Calculated properties

| Formula | Space group | System | Theory | Remark | Result |
|---|---|---|---|---|---|
| zinc-blende boron arsenide | - | migration of the silicon interstitial, neutral | RPA+ on r2SCAN's orbitals | this method missed its lab check | migration energy for three-dimensional diffusion 1.94 eV |
| wurtzite GaN | P63mc | N migration by the vacancy mechanism, charge: -3, path: the easiest | r2SCAN on a learned potential's paths | - | migration energy barrier 2.71 eV |
| zinc-blende gallium arsenide | No. 216 | migration of the phosphorus interstitial, -1 charge state | HSE06 | - | migration barrier in all three dimensions 0.92 eV |
| zircon-type hafnium silicate | No. 141 | migration of the nickel interstitial, +2 charge state, unpaired electrons: 2 | r2SCAN | - | migration energy barrier along the [0 0 1] direction 0.81 eV; three-dimensional diffusion barrier (upper limit) 2.51 eV |
| Bi₂O₂Te (bismuth oxytelluride) | No. 139 | oxygen vacancy migration, ion charge: -2, path: the easiest | r2SCAN on a learned potential's paths | - | migration energy barrier 0.26 eV |
| cuprite cuprous oxide | No. 224 | migration of the tungsten interstitial, +2 charge state | r2SCAN | At the lowest form or the saddle a carrier is only weakly bound, and spreads over much of the supercell; The lowest form's or the saddle's largest moves, in the smaller cell and then in HSE06, add up to over 0.8 Å, so HSE06's value is less sure | migration barrier in all three dimensions 1.34 eV |
| NdCoSi2 | Cmcm | Si migration by the vacancy mechanism, path: the easiest | r2SCAN on a learned potential's paths | - | migration energy barrier 1.97 eV |
| wurtzite zinc oxide | No. 186 | migration of the vanadium interstitial, +3 charge state, unpaired electrons: 2 | HSE06 | In r2SCAN a form with the displaced host atom further from the guest, or the host further rearranged, lies up to 0.3 eV below the lowest compact form | migration barrier in all three dimensions 1.27 eV |